Calculated properties

r²SCAN gives Pt2NbMg (P4/mmm) a conventional cell volume of 63.23 Å³ and a number of formula units Z of 1.

rSCAN predicts that MgLiCsTe2 (I-4m2) has a cell volume of 342.0 Å³ and a number of atoms in the cell of 10.

GGA-PBE predicts that Zn3HgS4 (P3m1) has a conventional cell volume of 174.0 Å³ and a number of formula units Z of 1.

GGA-PBE predicts that AgTaS3 (Cmcm) has a volume of the conventional unit cell of 377.7 Å³, a number of formula units Z of 4 and a volume per atom of 18.89 Å³.

MACE-MPA-0+D3(BJ) (machine-learned potential) gives BiSbI6 (R3) a conventional cell volume (hexagonal axes) of 979.9 Å³ and a number of atoms in the cell of 24.

WC gives 6H-SiC (P63mc) a volume of the unit cell (12 atoms) of 124.7 Å³.

r²SCAN predicts that MgRbAsBr6 (P312) has a cell volume of 317.6 Å³, a number of atoms in the cell of 9 and a volume per atom of 35.29 Å³.

HISS predicts that SrRhGa (P4/nmm) has a volume of the conventional unit cell (Z = 2) of 145.6 Å³.

DFT-LDA predicts that PtBaSb (P-6m2) has a volume of the unit cell (Z = 1) of 84.25 Å³.

r2SCAN+rVV10 gives RhC2O5 (Pbam) a unit cell volume (Z = 4) of 383.7 Å³.

r²SCAN predicts that HfSi2 (Fddd) has a unit cell volume of 383.8 Å³, a number of atoms in the cell of 24 and a volume per atom of 15.99 Å³.

r2SCAN+U+rVV10 gives FeBaCl4 (I4_122) a cell volume of 769.0 Å³ and a number of atoms in the cell of 24.

r²SCAN gives NbLuO4 (Cmc2_1) a volume of the unit cell of 312.1 Å³, a number of formula units Z of 4 and a volume per atom of 13.00 Å³.

MACE-MPA-0 (machine-learned potential) gives TaNaN2 (R-3m) a volume of the unit cell (hexagonal axes) of 148.5 Å³ and a number of atoms in the cell of 12.

SevenNet-0 (machine-learned potential) gives InBAl2SbP3 (Pmm2) a volume of the unit cell (8 atoms) of 170.3 Å³.

r²SCAN predicts that Rb2O2 (P6_3/mmc) has a unit cell volume (Z = 2) of 165.0 Å³ and a volume per atom of 20.63 Å³.